DFT results

With PET-OMat-S (machine-learned potential), we obtain for TaVC2 (space group P-6m2) (-1% uniaxial strain along [0001]) a volume of 10.1 Å³ per atom.
With DFT-r2SCAN, we obtain for GeICl (space group P21/m) a magnetic moment of 0.00 μB per atom.
With DFT-PBEsol, we obtain for ordered BeTe0.75S0.25 (space group P-43m) a shear modulus (Hill average) of 45.12 GPa, a Young's modulus (Hill average) of 110.5 GPa, a highest zone-centre vibration of the computed cell of 567.3 cm⁻¹, an energy of mixing from BeTe and BeS in the F-43m structure of 65.98 meV/atom, a Poisson's ratio (Hill average) of 0.224 and a longitudinal speed of sound in a polycrystal of 5.201 km/s.
Calculations on BaHfCo4P4 (space group P4/mmm) with DFT-r2SCAN yield a formation energy of -0.84 eV per atom.